DFT results

Q: What does derived from AMSET without the carriers' screening of phonons (r2SCAN's bands fitted to HSE06's, with spin-orbit coupling), and from the phonons' Boltzmann equation (r2SCAN) give for AgInSnS$_4$ (Imma, orthorhombic)?
A: The peak p-type ZT at 600 K with the lattice thermal conductivity scaled from 300 K is 0.594.

Task: estimate the derived from AMSET without the carriers' screening of phonons (r2SCAN's bands fitted to HSE06's, with spin-orbit coupling), and from the phonons' Boltzmann equation (r2SCAN) result for RaTaNbSe$_4$ (Pbcm, orthorhombic) (temperature: 300).
Answer: peak p-type ZT at 600 K with the lattice thermal conductivity scaled from 300 K 0.5